With TPSS, we obtain for MoAl5 (space group P6322) an electronic density of states near the Fermi level (within about 0.4 eV) of 0.199 states/eV per atom.
Calculations on tetragonal Fe₂USi₂ (space group No. 139) (+2.25% biaxial strain in the (001) plane, other dimensions held) with DFT (PBEsol) yield an electronic density of states near the Fermi level (within about 0.2 eV) of 1.046 states/eV per atom, a spin polarization around the Fermi energy of 29.00 %, a maximum atom-resolved spin moment of 1.033 μB, an E_strained − E_unstrained of 19.90 meV per atom and a mean biaxial stress (tension positive) of 9.223 GPa.
With DFT (r2SCAN), we obtain for MgMn4S8 (space group R-3m) a saturation magnetisation μ_0M_s of 0.20 T and a spin polarisation P(EF) of 7 %.
With r2SCAN+rVV10, we obtain for Fm-3m Al(110) on P63/mmc CaIn2P2(10-10) (remark: this method failed a lab check: work of separation) a work of separation of 0.828 J/m2.
With r2SCAN+U, we obtain for monoclinic Mn₆OF₁₁ (space group No. 5) a bulk modulus B of 104 GPa.
With GW (G₀W₀@r2SCAN), we obtain for Na3AlH6 (space group P21/c) a calculated min. direct gap of 5.75 eV, a quasi-particle pole strength at the valence band top of 0.79 and a renormalisation factor Z at the conduction-band minimum of 0.83.
With TASK, we obtain for ZnHfO3 (space group R-3c) a calculated min. direct gap minus Eg (TASK mGGA) of 0.02 eV.
With r2SCAN shifted to the HSE06 gap, we obtain for triclinic VLaON₂ (space group No. 1) a refractive index n (λ → ∞) of 3.09, a high-frequency relative permittivity of 9.55, an optical constant n at 589 nm of 3.61, a birefringence Δn at long wavelengths of 0.197, a double refraction for 589 nm light of 0.459 and a direct optical absorption onset E_onset at 1 μm⁻¹ of 1.89 eV.
Calculations on the Sm_Ba defect in dolomite-type barium titanium borate with r2SCAN with HSE06 band edges (remark: further charges may be stable; The perfect crystal gains by a distortion that a defect or a carrier set off in another calculation, so it is probably unstable at 0 K, and these numbers are for the undistorted form; 4f levels left out) yield a (+/0) thermodynamic transition level above the valence band edge of 3.28 eV and a (+/0) thermodynamic transition level below the conduction band edge of 0.96 eV.
Calculations on monoclinic Cd₂MgCaBa₂Sb₂As₂ (space group No. 8) with PBEsol+D3 (remark: doubtful: it includes the strain energy of another functional's geometry) yield a ΔHf of -0.79 eV atom⁻¹.
With DFT (r2SCAN), we obtain for cubic SnBa₂ (space group No. 225) a ΔHf of -0.72 eV atom⁻¹.
With r2SCAN+rVV10, we obtain for Fd-3m SrPd2(111) on C2/c Nb2O5(100) a shortest interatomic distance across the interface of 2.20 Å and an interface dipole of -2.10 eV.
With DFT (r2SCAN), we obtain for monoclinic Sr₂N₂Cl (space group No. 15) a hull distance of 15 meV per atom, an energy of cohesion of 4.27 eV atom⁻¹ and a density ρ of 3.96 g/cm³.
With DFT (r2SCAN), we obtain for the (001) surface of BaCrO4 (space group Pnma) (ending in O over O and Ba) a height of occupied surface states above the valence-band maximum (VBM) of 0.20 eV and an azimuthally averaged tensile surface stress of 0.6 N/m.
Calculations on a sheet of La2SnI2 (space group P-3m1) (2 layers) with HSE06+D3 yield a surface ionization energy of 4.69 eV.
With DFT (LDA), we obtain for PbZnSe2 (space group P4/mmm) (on the lattice of PbCdSe2) an electronic density of states near the Fermi level (within about 0.2 eV) of 0.256 states/eV per atom and an average Fermi velocity of 6.172 10⁵ m/s.
With DFT (r2SCAN), we obtain for tetragonal Co₂YSi₂ (space group No. 139) (remark: without LO-TO splitting) a maximum zone-center phonon frequency (no LO-TO splitting) of 410 1/cm.
With DFT (r2SCAN), we obtain for Re substituting for Sn in delta-AuSn (space group P63/mmc) (1 in 16) (remark: doubtful) a net spin magnetization integrated over the cell of 3.333 μB.
With dielectric-dependent PBE0, we obtain for 4H-SiC covered by a-Ti₀.₉Ta₀.₁O₂.₀₅ (remark: a learned potential made the glass) a calculated band-gap energy of the gate insulator of 4.653 eV.
Calculations on tetragonal SnSiSe₄ (space group No. 112) with r2SCAN+rVV10 yield a Vzz at the Sn nucleus of 3.75 ×10²¹ V/m², an asymmetry parameter η of the Sn EFG tensor of 0.00, a Vzz at the Si nucleus of 0.72 ×10²¹ V/m², an asymmetry parameter η of the Si EFG tensor of 0.55, a Vzz at the Se nucleus of -37.2 ×10²¹ V/m² and an asymmetry parameter η of the Se EFG tensor of 0.55.
With r2SCAN+rVV10, we obtain for WMo2Te2Se4 (space group P3m1) a NN Mo–Se separation of 2.54 Å, a NN W–Se separation of 2.55 Å and a NN Mo–Te separation of 2.69 Å.
Calculations on NiPdSn2 (space group P21/m) with DFT (PBEsol) yield an avg. NN distance at the Pd site (9 neighbors) of 2.744 Å.
Calculations on orthorhombic GaCo₂Y (space group No. 51) with DFT (r2SCAN) yield a rigidity modulus of 49 GPa.
With DFT (r2SCAN), we obtain for cubic GaCo₄CuS₈ (space group No. 216) a ΔHf of -0.60 eV atom⁻¹.
With r2SCAN+rVV10 with HSE06 band edges, we obtain for the Tiᵢ defect in tellurantimony (antimony tritelluride) (in the growth that favours it most) (remark: further charges may be stable) a formation energy with the Fermi level at midgap of 2.03 eV.
With hybrid DFT (HSE06), we obtain for the Sr_Hf-Ta_Hf associate in monoclinic hafnium dioxide a (0/-) thermodynamic transition level above the valence band edge of 0.92 eV and a (-/2-) thermodynamic transition level above the valence band edge of 5.00 eV.
With DFT (r2SCAN), we obtain for trigonal BiBa₃Sb₂O₉ (space group No. 164) an elastic stiffness constant C11 of 220 GPa, an elastic stiffness constant C12 of 87.3 GPa, an elastic stiffness constant C13 of 91.5 GPa, an elastic stiffness constant C33 of 192 GPa, an elastic stiffness constant C44 of 77.1 GPa and an elastic stiffness constant C14 of -14.6 GPa.
Experimentally, Zr (α (hcp), P63/mmc) has a mean surface energy of 1.9 J/m². Calculations on the (110) face of cubic zirconium (space group No. 225) with DFT (r2SCAN) yield a surface energy σ of 1.74 J/m2.
With HSE06 with spin–orbit coupling, we obtain for p-type carriers in orthorhombic Ag₅PS₄Cl₂ (space group No. 38) a 300 K Seebeck coefficient when doped to 1e+18 carriers per cubic centimeter of 643 μV K⁻¹, a 300 K Seebeck coefficient when doped to 1e+19 carriers per cubic centimeter of 445 μV K⁻¹, a 300 K Seebeck coefficient when doped to 1e+20 carriers per cubic centimeter of 250 μV K⁻¹ and a 300 K Seebeck coefficient when doped to 1e+21 carriers per cubic centimeter of 76 μV K⁻¹.
With HSE06 with spin–orbit coupling, we obtain for holes in Cs2TiCl6 (space group Fm-3m) a 600 K Seebeck coefficient when doped to 1e+18 carriers per cubic centimeter of 809 μV K⁻¹, a 600 K Seebeck coefficient when doped to 1e+19 carriers per cubic centimeter of 611 μV K⁻¹, a 600 K Seebeck coefficient when doped to 1e+20 carriers per cubic centimeter of 413 μV K⁻¹ and a 600 K Seebeck coefficient when doped to 1e+21 carriers per cubic centimeter of 216 μV K⁻¹.
Calculations on CrVMoO7 (space group P-1) with r2SCAN+U yield an elastic stiffness constant C11 of 150 GPa, an elastic stiffness constant C12 of 39.7 GPa, an elastic stiffness constant C13 of 90.8 GPa, an elastic stiffness constant C22 of 150 GPa, an elastic stiffness constant C23 of 47.1 GPa and an elastic stiffness constant C33 of 184 GPa.
With hybrid DFT (HSE06), we obtain for holes trapped by the film itself in glassy TaO (atomic ratio Ta:O = 28.6:71.4) (mean over sites) (remark: this method failed its lab check; a learned potential made the glass) a U_eff (q = +1) of -0.87 eV.